compound & symmetry & theory & colour parameter L* & CIE a* & b* value & metric chroma C*ab \\
\hline
In₂TeSe & I4₁/amd & r2SCAN+rVV10 & 63 & -6 & -22 & 23 \\
Ag₃Au₃In & P6₃/m & r2SCAN & 92 & -4 & 17 & 18 \\
Pd4AgGa & Cmmm & r2SCAN & 81 & 2 & 6 & 7 \\
SiB6 & R-3m & r2SCAN & 59 & 0.00 & 17 & 17 \\
TaPtSi & Pnma & r2SCAN & 74 & 3 & 0.00 & 3 \\
Y₆Ge₂As₃Te & C2/m & r2SCAN+rVV10 & 63 & 2 & -2 & 3 \\
Au₂InGa₃ & P4̄m2 & r2SCAN & 86 & -1 & -6 & 6 \\
Sr₂NiIr₂ & Immm & r2SCAN & 75 & 2 & 1 & 2 \\
LaHf5 & P-62m & r2SCAN & 81 & 0.00 & 0.00 & 0.00 \\
Mg₃WPd₁₂ & P4/mmm & r2SCAN & 81 & 4 & 1 & 4 \\
Ti5Ru4Ag & P4/mmm & r2SCAN & 80 & 1 & -1 & 2 \\
Sr₂Pt₃Ga₄Ge & P4̄m2 & r2SCAN & 85 & -4 & 8 & 9 \\